First-principles data

## LuVBi2 [P-3m1]
r2SCAN+rVV10 results
magnetic moment: 0.06 μ_B/atom

## BAs(001) with a WSi2 overlayer
DFT-r2SCAN results
interfacial energy: 1.45 J m-2

## YCo2In [Pmma]
r2SCAN+DMFT at 600 K with a fixed double counting results
smaller of the magnetic-ion shares of the valence and conduction band edge states in DMFT, taken as 0 when no gap exists or a wide band sets it: 0.00 %

## NaLi3Pb2O6 [C2/m]
r2SCAN+SOC results
valence-band spin splitting Δ_v: 0.00 meV
linear spin-splitting coefficient for holes: 0.00 eV Å
spin-orbit-induced spin splitting in the conduction band: 0.00 meV
spin-splitting parameter α of the conduction band: 0.00 eV Å